According to GGA-PBEsol, Pt2Cu3 (space group P-3m1) has a cell volume V (Z = 1) of 73.99 Å³. According to r²SCAN+U, LuFePoO6 (space group P-31c) has a cell volume V (18 atoms) of 229.5 Å³. According to vdW-DF2, NiCl3 (space group R-3) has a cell volume V (hexagonal axes) of 551.6 Å³ and a number of formula units Z of 6. According to DFT-LDA, PbBi2S2Te2 (space group R3m) has a cell volume V (hexagonal axes, Z = 3) of 592.3 Å³ and a volume per atom of 28.21 Å³. According to HSE, MnWPt10 (space group C2/m) (remark: not the ground state; doubtful) has a cell volume V (Z = 2) of 363.1 Å³. At the GGA-PBE level, Mg2Zn (space group P-62m) shows a cell volume V of 117.8 Å³ and a number of atoms in the cell of 6. At the r²SCAN+rVV10 level, NiRh4Bi5 (space group Cmcm) shows a cell volume V (Z = 4) of 818.0 Å³ and a volume per atom of 20.45 Å³. According to r²SCAN+rVV10, Ni3SnN (space group Pm-3m) has a cell volume V of 57.25 Å³ and a number of atoms in the cell of 5.